Q: What does DFT-HSE06 give for O vacancy in BaAl2O4 (P6322) (site 2c at 1/3 2/3 0.25) (remark: further charges may be stable; The perfect crystal gains by a distortion that a defect or a carrier set off in another calculation, so it is probably unstable at 0 K, and these numbers are for the undistorted form)?
A: The (+2/+1) charge transition level above the VBM is 2.77 eV, the (+2/+1) charge transition level below the CBM is 2.83 eV, the (+1/0) charge transition level above the VBM is 3.17 eV and the (+1/0) charge transition level below the CBM is 2.44 eV.

Q: What does DFT-HSE06 give for Cs4AmO6 (R-3c)?
A: The calculated smallest direct band-gap energy E_g,dir is 2.45 eV.

Task: estimate the DFT-r2SCAN result for Cu4P (I-42m, #121).
Answer: width of the hyperbolic region 0.01 eV and avg. Im ε_inter for λ from 800 to 2500 nm 20

Q: What does r2SCAN+rVV10 give for AuSeCl7 (P21/c, #14)?
A: The zz component of the Se electric-field-gradient tensor in its principal axis system is -17.0 ×10²¹ V/m² and the asymmetry parameter of the electric field gradient at Se is 0.12.

Task: estimate the DFT-r2SCAN result for NaLi3GeO4 (I41/a, #88).
Answer: Pugh ratio (K/G) 1.91, speed of sound (longitudinal) 5.96 km/s, shear wave velocity 3.31 km/s, v_m 3.69 km/s, Θ_D 498 K and minimum lattice thermal conductivity κ_min 1.4 W m-1 K-1

Q: What does r2SCAN+rVV10 give for Rb4PtP2 (R-3m, #166)?
A: The average Bader charge of Rb is 0.74 e, the average Bader charge of Pt is -0.81 e and the average Bader charge of P is -1.08 e.

Q: What does WC give for RuIn3 (P42/mnm) (+3% biaxial strain in the (110) plane, other dimensions held)?
A: The calculated electronic band gap is 0.20 eV.

Q: What does r2SCAN+rVV10 give for tetragonal Mo2N(001)/monoclinic XeF3(11-1) (remark: this method failed a lab check: work of separation)?
A: The work of separation is 4.35 J m-2.

Q: What does DFT-r2SCAN give for Ca3Cr2H12 (P-3m1, #164)?
A: The zz component of the Cr electric-field-gradient tensor in its principal axis system is 0.47 ×10²¹ V/m², the asymmetry parameter of the electric field gradient at Cr is 0.11, the modulus of the chromium nuclear quadrupole coupling e²Qq/h is 1.70 MHz and the highest NQR transition frequency for Cr is 0.850 MHz.

Q: What does DD-RSH-CAM give for a Se vacancy defect in Ag2CdSiTeSe3 (Cm, #8) (site 2a at 0.85 0 0.7)?
A: The (+2/0) charge transition level above the VBM is 0.36 eV, the (+2/0) charge transition level below the CBM is 1.15 eV, the (0/-1) charge transition level above the VBM is 1.15 eV and the (0/-1) charge transition level below the CBM is 0.37 eV.

Task: estimate the r2SCAN+rVV10 shifted to the HSE06 gap result for Cs2SrH2F2 (I4/mmm, #139).
Answer: ordinary refractive index at 589 nm 1.62 and n (E ∥ c, λ = 589 nm) 1.63

Q: What does DFT-PBEsol give for CuNbO3 (C2/m, #12) (+2% biaxial strain in the (001) plane, other dimensions held)?
A: The frequency of the lowest Γ-point optical mode (negative values denote imaginary frequencies) is 39.23 1/cm.

Q: What does HSE06+SOC give for electrons in K2La2Ti3O10 (I4/mmm)?
A: The Seebeck coefficient α for a doping density of 1e+18/cm³ at 600 K is -524 uV/K, the Seebeck coefficient α for a doping density of 1e+19/cm³ at 600 K is -326 uV/K and the Seebeck coefficient α for a doping density of 1e+20/cm³ at 600 K is -131 uV/K.

Task: estimate the DFT-r2SCAN result for SrPd2Sn4 (Pnma, #62).
Answer: zz component of the Sr electric-field-gradient tensor in its principal axis system 2.31 ×10²¹ V/m², asymmetry parameter of the electric field gradient at Sr 0.48, modulus of the strontium nuclear quadrupole coupling e²Qq/h 17.0 MHz and highest NQR transition frequency for Sr 2.78 MHz

Q: What does DFT-r2SCAN give for La2MgZnSe5 (Cmc21, #36)?
A: The ∂E_g/∂p is -23.1 meV/GPa, the calculated band gap volume deformation potential is 1.49 eV, the calculated change in the smallest direct energy gap per unit volumetric strain is 0.74 eV and the incompressibility K is 64.7 GPa.

Task: estimate the DFT-HSE06 result for the neutral Ca self-interstitial in Ca6Ag16N (Im-3m, #229) (46-atom cell).
Answer: N(E) within ~0.4 eV of E_F 0.304 states/eV per atom

Task: estimate the DFT-HSE06 result for a pair made of S at the O position and Sn at the Ga position in monoclinic gallium oxide (remark: S_O–Sn_Ga(+5) may not be converged).
Answer: (+5/+3) charge transition level above the VBM 0.77 eV and (+5/+3) charge transition level below the CBM 3.42 eV

Q: What does DFT-r2SCAN give for Sc4Mo2Ge3C3 (C2/c, #15)?
A: The shortest Mo–C distance is 2.07 Å, the shortest Sc–C distance is 2.27 Å and the shortest Ge–Ge distance is 2.66 Å.

Task: estimate the r2SCAN+rVV10 result for Ag3BiTe4 (C2/m).
Answer: Fermi-level DOS including spin-orbit effects 0.39 per eV per atom

Q: What does r2SCAN with HSE06 band edges give for Cu on the Hf site in Cu2HfTe3 (C2/m, #12)?
A: The number of unpaired electrons in the -1 charge state is 2 and the number of unpaired electrons in the -2 charge state is 1.

Q: What does DFT-r2SCAN give for the 193Ir Mössbauer resonance in La2RhIrGa4 (Amm2, #38)?
A: The Ir Mössbauer isomer shift with respect to iridium metal is 0.70 mm/s.

Q: What does DFT-r2SCAN give for Ca3Ga2Sn4 (C2/m, #12)?
A: The zz component of the Ga electric-field-gradient tensor in its principal axis system is 4.16 ×10²¹ V/m², the asymmetry parameter of the electric field gradient at Ga is 0.22, the modulus of the gallium nuclear quadrupole coupling e²Qq/h is 17.2 MHz and the highest NQR transition frequency for Ga is 8.67 MHz.

Q: What does DFT-r2SCAN give for Sr2NbN3 (C2/c)?
A: The average linear TEC at T = 1000 K is 10.8 ×10⁻⁶ K⁻¹ and the average linear TEC at T = 1300 K is 10.9 ×10⁻⁶ K⁻¹.

Task: estimate the r2SCAN+rVV10 result for C18H15ClN2O2 (P-1, #2).
Answer: E(VB) − E(VB−1) 0.00 eV